PET-OMat-S (machine-learned potential) gives TiIrRhAl (space group I-4m2) a GH of 95.42 GPa, a Young's modulus (Voigt–Reuss–Hill average) of 248.5 GPa, an elastic constant C11 of 308.6 GPa, an elastic constant C12 of 158.6 GPa, an elastic constant C13 of 163.9 GPa and an elastic constant C33 of 292.6 GPa.
r2SCAN predicts that the (102) surface of Be2SeS (space group I-42d) has a surface ionisation energy of 6.48 eV.
r2SCAN+rVV10 gives the P63/mmc MoSe2(0001)/I-42d CuBS2(110) interface an ideal work of separation (W_sep) of 0.28 J/m^2, a d_min (film–substrate) of 3.31 Å and an interface dipole Δ of 0.08 eV.
LDA predicts that ScTlCu2O4 (space group #164) (1/1 SL) has a calculated bandgap of 0.00 eV.
DD-RSH-CAM predicts that GaAlN2 (space group #59) (sheared by +3% between the [010] and [001] axes) has a calculated bandgap of 4.07 eV.
r2SCAN+rVV10 shifted to the HSE06 gap predicts that BaSr2PbCl8 (space group Pmmm) has a photon energy hν at the 1 per micron onset of direct absorption of 5.45 eV, a calculated absorption onset energy minus bandgap of 0.02 eV, a photon energy hν at the 10 per micron onset of direct absorption of 5.90 eV, an α_dir(589 nm) of 0.00 per μm and a limiting efficiency of a 0.5-micrometre-thick solar cell based on the direct absorption spectrum of 0.0 %.
r2SCAN predicts that BeSnAsP (space group Cc) (at 600 K) has a lattice contribution to the thermal conductivity parallel to a of 12 W m⁻¹ K⁻¹, a lattice thermal conductivity along the b axis of 12 W m⁻¹ K⁻¹ and a κ_lat (c axis) of 12 W m⁻¹ K⁻¹.
r2SCAN+D3(BJ) predicts that a neutral As vacancy (site 3 of 4) in In5Al2As7 (space group I-4m2) (28-atom cell) (remark: doubtful) has a total spin magnetic moment of the cell of 0.481 μB and a maximum local spin moment of 0.054 μB.
HSE06 predicts that GeClBr (space group C2/m) (at 2 GPa) has a calculated lowest direct bandgap of 3.102 eV.
r2SCAN+U predicts that CdMoF6 (space group R-3) has a magnetic polarization J of 0.20 T.
HSE06 gives Zn2Si (space group #225) a mean atomic volume of 17.2 Å³ per atom.
r2SCAN-L gives WC-type ZrSe a mean density of states in a window of roughly ±0.4 eV centred on EF of 0.186 states/eV per atom.